Formula; Space group; Theory; Result
NbVO₄; I4₁md, tetragonal; SevenNet-0 (machine-learned potential); "conventional cell volume 280.1 Å³; number of formula units Z 4; volume per atom 11.67 Å³"
HfZr₂CN₂; Immm, orthorhombic; PET-OMat-S (machine-learned potential); conventional cell volume (Z = 2) 147.6 Å³